- Zr<sub>4</sub>IrAl (space group I422), recoil-free γ-ray resonance absorption by iridium-193: DFT-r2SCAN Ir Mössbauer isomer shift with respect to iridium metal 2.19 mm/s
- Zr<sub>9</sub>Mo<sub>4</sub>Ir (space group P6<sub>3</sub>/mmc), recoil-free γ-ray resonance absorption by iridium-193: DFT-r2SCAN Ir Mössbauer isomer shift with respect to iridium metal 3.18 mm/s